| Crystal | Symmetry | Method | Remark | Result |
|---|---|---|---|---|
| TlNpO₃ | P4/mbm | r²SCAN | - | unit cell volume (10 atoms) 163.5 Å³ |
| MnFe₃Co₁₀ | Pm | r²SCAN | doubtful | unit cell volume (Z = 1) 158.5 Å³ |
| ZrReSi | P6̄2m | SevenNet-0 (machine-learned potential) | - | unit cell volume (Z = 3) 147.1 Å³ |
| RhIrIn₂ | Fm3̄m | r2SCAN+rVV10 | - | unit cell volume (Z = 4) 262.7 Å³ |
| MgZnGe | F4̄3m | r²SCAN | - | unit cell volume (Z = 4) 222.1 Å³; volume per atom 18.51 Å³ |
| Ca₃AsPO₈ | R3m | SevenNet-0 (machine-learned potential) | - | unit cell volume (hexagonal axes, 39 atoms) 487.3 Å³; volume per atom 12.49 Å³ |
| Ta₂Co | I4/mcm | MS-B86bl | - | unit cell volume 181.9 Å³; number of formula units Z 4 |
| PbY2O2 | I4/mmm | r²SCAN | - | unit cell volume 206.4 Å³; number of formula units Z 2 |